Calculated properties

Compound, Space group, System, Theory, Remark, Result
NdTiO3, Pnma, "(100) surface, ending in 2 O over Nd", r2SCAN+U, 4f moments left out, magnetization integrated within the sphere around each topmost Ti atom 0.55 μB
FeIr3(1 0 1), I4/mmm, half a layer of Fe termination above Ir, DFT-r2SCAN, -, magnetization integrated within the sphere around each topmost Fe atom 3.33 μB